The Co_Ga defect in orthorhombic CdGaON [Pca21] was studied in HSE06 hybrid DFT, where its E(0/+) - E_VBM equals 0.45 eV and its E_CBM - E(0/+) equals 1.20 eV.
Within DD-RSH-CAM, the H_i defect in corundum-type Mg4Ta2O9 [P-3c1] is found to have an E(−/+) - E_VBM of 5.33 eV and an E_CBM - E(−/+) of 2.54 eV.
Within r2SCAN meta-GGA, a nearest-neighbor V_Si–V_O pair in α-quartz SiO2 (remark: v_O–v_Si(-2) may not be converged; v_O–v_Si(-4) may not be converged) is found to have an E(4−/2−) - E_VBM of 6.88 eV.
A nearest-neighbor Ta_Zr–N_O pair in monoclinic ZrO2 was studied in PBE0 (remark: N_O–Ta_Zr(+6) may not be converged), where its E(5+/6+) - E_VBM equals 0.83 eV.
O on P's site in SrCa2P2 [P-3m1] was studied in HSE06 hybrid DFT, where its E(0/+) - E_VBM equals 1.89 eV and its E_CBM - E(0/+) equals 0.43 eV.
Within r2SCAN with HSE06 band edges, the La_Sr defect in orthorhombic SrZn2O3 [Immm] is found to have an E(0/+) - E_VBM of 2.97 eV and an E_CBM - E(0/+) of 0.01 eV.
Within r2SCAN+rVV10 with HSE06 band edges, the Al_Be defect in alpha-BeI2 [Ibam] is found to have an E(0/+) - E_VBM of 2.93 eV, an E_CBM - E(0/+) of 1.85 eV, an E(−/0) - E_VBM of 3.15 eV and an E_CBM - E(−/0) of 1.63 eV.
The F_Se defect in CdI2-type HfSe2 was studied in DD-RSH-CAM, where its E(0/+) - E_VBM equals 1.25 eV and its E_CBM - E(0/+) equals 0.01 eV.
The V_B defect in rhombohedral Sr6ScAl(BO3)6 [R-3] was studied in r2SCAN with HSE06 band edges, where its E(2−/−) - E_VBM equals 3.28 eV, its E_CBM - E(2−/−) equals 3.61 eV, its E(3−/2−) - E_VBM equals 3.28 eV and its E_CBM - E(3−/2−) equals 3.61 eV.
Within HSE06 hybrid DFT, a nearest-neighbor Mg_Hf–Mg_Hf pair in monoclinic HfO2 [P21/c] (remark: the host may rearrange around Mg_Hf–Mg_Hf(0); the host may rearrange around Mg_Hf–Mg_Hf(-1)) is found to have an E(−/0) - E_VBM of 1.20 eV and an E_CBM - E(−/0) of 4.49 eV.
Within HSE06 hybrid DFT, the Si_Ga defect in rhombohedral Ga3AlO6 [R-3] (multiplicity 6, Wyckoff letter c, fractional position 0, 0, 0.07) is found to have an E(0/+) - E_VBM of 5.27 eV and an E_CBM - E(0/+) of 0.02 eV.
The Ti_i defect in a-O0.6La0.4 (site average) was studied in r2SCAN meta-GGA (remark: the same calculation in HSE06 failed its lab check; a learned potential made the glass), where its E(3+/4+) - E_VBM equals 2.67 eV, its E(2+/3+) - E_VBM equals 3.00 eV, its E(+/2+) - E_VBM equals 3.23 eV, its E(0/+) - E_VBM equals 3.29 eV, its E(2+/4+) - E_VBM equals 2.83 eV and its E(+/3+) - E_VBM equals 3.12 eV.
Within HSE06 hybrid DFT, interstitial Al in Ca3Al2P4 [C2/c] is found to have an E(2+/3+) - E_VBM of 1.04 eV, an E_CBM - E(2+/3+) of 0.89 eV, an E(+/2+) - E_VBM of 1.29 eV, an E_CBM - E(+/2+) of 0.64 eV, an E(0/+) - E_VBM of 1.59 eV and an E_CBM - E(0/+) of 0.34 eV.
The Ru_Nb defect in ferroelectric LiNbO3 [R3c] was studied in HSE06 hybrid DFT (remark: further charges may be stable), where its E(−/0) - E_VBM equals 2.89 eV, its E_CBM - E(−/0) equals 2.23 eV, its E(2−/−) - E_VBM equals 3.39 eV, its E_CBM - E(2−/−) equals 1.73 eV, its E(3−/2−) - E_VBM equals 4.04 eV and its E_CBM - E(3−/2−) equals 1.08 eV.
The N_B defect in hexagonal BN [P63/mmc] was studied in r2SCAN+rVV10 with HSE06 band edges (remark: further charges may be stable; The perfect crystal gains by a distortion that a defect or a carrier set off in another calculation, so it is probably unstable at 0 K, and these numbers are for the undistorted form), where its E(0/+) - E_VBM equals 1.39 eV and its E_CBM - E(0/+) equals 3.38 eV.
Within DD-RSH-CAM, the V_Te defect in cubic Cd4TeSe3 [P-43m] is found to have an E(0/2+) - E_VBM of 1.17 eV and an E_CBM - E(0/2+) of 0.68 eV.